Calculations on Fe3Cu [Fm-3m, No. 225] with revTPSS yield a magnetic moment of 7.6 μB per formula unit.